r²SCAN predicts that Zr7Bi2 (space group P-62m) has an ε″ (interband, 3 eV) of 15 and an ε″ (interband, 5 eV) of 11.
r²SCAN predicts that La2Au4Ge3Bi (space group P-4m2) has an ε″ (interband, 3 eV) of 14 and an ε″ (interband, 5 eV) of 7.5.